[DFT (r2SCAN)] C4Fe5La2 in Fmmm: E_above_hull = 223 meV per atom, cohesive energy = 5.56 eV/atom, Fermi-level density of states = 0.56 per eV per atom, γ_bare = 14.4 mJ/(mol K²), crystallographic density Dx = 7.76 g/cc
[DFT (r2SCAN)] Na2Eu2Ti3O10 in I4/mmm: E_above_hull = 59 meV per atom, cohesive energy = 5.94 eV/atom, Fermi-level density of states = 0.36 per eV per atom, γ_bare = 14.4 mJ/(mol K²), crystallographic density Dx = 5.26 g/cc
[DFT (r2SCAN)] ZrTaNb in Imma: E_above_hull = 70 meV per atom, cohesive energy = 6.63 eV/atom, Fermi-level density of states = 1.76 per eV per atom, γ_bare = 12.42 mJ/(mol K²), crystallographic density Dx = 10.02 g/cc, DFT+SOC formation energy = 0.060 eV/atom
[DFT (r2SCAN)] Al2IrV in P4/mmm: E_above_hull = 119 meV per atom, cohesive energy = 5.38 eV/atom, Fermi-level density of states = 0.62 per eV per atom, γ_bare = 5.88 mJ/(mol K²), crystallographic density Dx = 8.72 g/cc, DFT+SOC formation energy = -0.621 eV/atom
[DFT (r2SCAN)] Nb3Ta8W2 in P-1: E_above_hull = 5 meV per atom, cohesive energy = 7.64 eV/atom, Fermi-level density of states = 1.04 per eV per atom, γ_bare = 31.9 mJ/(mol K²), crystallographic density Dx = 15.15 g/cc, DFT+SOC formation energy = -0.036 eV/atom
[DFT (r2SCAN)] O2OsP2RuTb2 in P-4m2 (remark: 4f levels left out): E_above_hull = 0.0 meV per atom, Fermi-level density of states = 0.22 per eV per atom, γ_bare = 4.16 mJ/(mol K²), crystallographic density Dx = 9.29 g/cc, DFT+SOC formation energy = -2.169 eV/atom
[DFT (r2SCAN)] Ba3Rh4Zn4 in I-43m: E_above_hull = 0.0 meV per atom, cohesive energy = 3.49 eV/atom, Fermi-level density of states = 0.07 per eV per atom, γ_bare = 1.8 mJ/(mol K²), crystallographic density Dx = 7.36 g/cc
[DFT (r2SCAN)] BaCr2S3 in Cmcm: E_above_hull = 153 meV per atom, cohesive energy = 4.25 eV/atom, Fermi-level density of states = 0.21 per eV per atom, γ_bare = 3.00 mJ/(mol K²), crystallographic density Dx = 4.12 g/cc
[DFT (r2SCAN)] Ge3Rh4Sb in Pm: E_above_hull = 22 meV per atom, cohesive energy = 5.04 eV/atom, Fermi-level density of states = 0.30 per eV per atom, γ_bare = 5.76 mJ/(mol K²), crystallographic density Dx = 9.70 g/cc, DFT+SOC formation energy = -0.545 eV/atom
[DFT (r2SCAN)] Zr4Ni in P-1: E_above_hull = 48 meV per atom, cohesive energy = 5.62 eV/atom, Fermi-level density of states = 1.01 per eV per atom, γ_bare = 11.90 mJ/(mol K²), crystallographic density Dx = 6.85 g/cc
[DFT (r2SCAN)] Au2Ca3Si3 in Cmcm: E_above_hull = 39 meV per atom, cohesive energy = 4.08 eV/atom, Fermi-level density of states = 0.34 per eV per atom, γ_bare = 6.40 mJ/(mol K²), crystallographic density Dx = 5.61 g/cc, DFT+SOC formation energy = -0.708 eV/atom
[DFT (r2SCAN)] Ba3P2Pd9Sb in P-3m1: E_above_hull = 110 meV per atom, cohesive energy = 4.18 eV/atom, Fermi-level density of states = 0.54 per eV per atom, γ_bare = 19.2 mJ/(mol K²), crystallographic density Dx = 7.80 g/cc, DFT+SOC formation energy = -0.691 eV/atom
[DFT (r2SCAN)] beta-LaS3Yb: E_above_hull = 52 meV per atom, cohesive energy = 5.26 eV/atom, Fermi-level density of states = 0.16 per eV per atom, γ_bare = 1.85 mJ/(mol K²), crystallographic density Dx = 5.66 g/cc, DFT+SOC formation energy = -2.314 eV/atom [measured: LaS3Yb (β, NdYbS3 type): density 5.79 g/cm³ (single crystal, X-ray)]
[DFT (r2SCAN)] C2In3Y7 in Cmmm: E_above_hull = 44 meV per atom, cohesive energy = 4.91 eV/atom, Fermi-level density of states = 0.60 per eV per atom, γ_bare = 17.0 mJ/(mol K²), crystallographic density Dx = 5.65 g/cc
[DFT (r2SCAN)] Au8Cu6Ga in R-3: E_above_hull = 90 meV per atom, cohesive energy = 3.56 eV/atom, Fermi-level density of states = 0.29 per eV per atom, γ_bare = 10.1 mJ/(mol K²), crystallographic density Dx = 13.86 g/cc, DFT+SOC formation energy = 0.009 eV/atom
[DFT (r2SCAN)] CrMo4Nb in P4/mmm: E_above_hull = 97 meV per atom, cohesive energy = 5.37 eV/atom, Fermi-level density of states = 0.43 per eV per atom, γ_bare = 6.06 mJ/(mol K²), crystallographic density Dx = 9.48 g/cc
[DFT (r2SCAN)] YNiGa4 in Cmcm: E_above_hull = 8 meV per atom, cohesive energy = 3.92 eV/atom, Fermi-level density of states = 0.30 per eV per atom, γ_bare = 4.20 mJ/(mol K²), crystallographic density Dx = 7.02 g/cc
[DFT (r2SCAN)] CoCuSc2Sn2 in P3m1: E_above_hull = 41 meV per atom, cohesive energy = 4.37 eV/atom, Fermi-level density of states = 0.46 per eV per atom, γ_bare = 6.54 mJ/(mol K²), crystallographic density Dx = 6.60 g/cc, DFT+SOC formation energy = -0.501 eV/atom
[DFT (r2SCAN)] Ga3GeLaPd in I4mm: E_above_hull = 51 meV per atom, cohesive energy = 4.04 eV/atom, Fermi-level density of states = 0.35 per eV per atom, γ_bare = 4.98 mJ/(mol K²), crystallographic density Dx = 7.23 g/cc
[DFT (r2SCAN)] Al4Au8Ca in I4/mmm: E_above_hull = 15 meV per atom, cohesive energy = 3.85 eV/atom, Fermi-level density of states = 0.29 per eV per atom, γ_bare = 9.0 mJ/(mol K²), crystallographic density Dx = 12.44 g/cc, DFT+SOC formation energy = -0.493 eV/atom
[DFT (r2SCAN)] C3CrLa2W in Cm: E_above_hull = 56 meV per atom, cohesive energy = 6.22 eV/atom, Fermi-level density of states = 0.45 per eV per atom, γ_bare = 7.42 mJ/(mol K²), crystallographic density Dx = 8.15 g/cc, DFT+SOC formation energy = -0.191 eV/atom
[DFT (r2SCAN)] LaN6Th5 in C2/m: E_above_hull = 4 meV per atom, cohesive energy = 6.91 eV/atom, Fermi-level density of states = 0.42 per eV per atom, γ_bare = 12.0 mJ/(mol K²), crystallographic density Dx = 10.96 g/cc, DFT+SOC formation energy = -1.711 eV/atom
[DFT (r2SCAN)] InSSc2 in R-3m: E_above_hull = 23 meV per atom, cohesive energy = 4.67 eV/atom, Fermi-level density of states = 0.50 per eV per atom, γ_bare = 4.68 mJ/(mol K²), crystallographic density Dx = 4.71 g/cc
[DFT (r2SCAN)] Ni9PtTi2 in P4/mmm: E_above_hull = 82 meV per atom, cohesive energy = 5.04 eV/atom, Fermi-level density of states = 0.84 per eV per atom, γ_bare = 23.8 mJ/(mol K²), crystallographic density Dx = 9.83 g/cc, DFT+SOC formation energy = -0.297 eV/atom